Calculated properties

Calculations on KTi2V3O12 (space group R-3c) with r²SCAN yield a mean atoms-in-molecules (AIM) basin volume for K of 21.2 Å³, a mean atoms-in-molecules (AIM) basin volume for Ti of 6.8 Å³, a mean atoms-in-molecules (AIM) basin volume for V of 7.7 Å³ and a mean atoms-in-molecules (AIM) basin volume for O of 17.0 Å³.
Calculations on orthorhombic AuBaLaTe3 (space group No. 63) with r2SCAN+rVV10 yield an elastic shear modulus of 15.7 GPa, an E-modulus of 41.5 GPa, a Poisson's ratio (μ) of 0.32, a density of 7.06 g/cm^3, an inverse volume compressibility of 38.8 GPa and a universal anisotropy factor A_U of 2.9.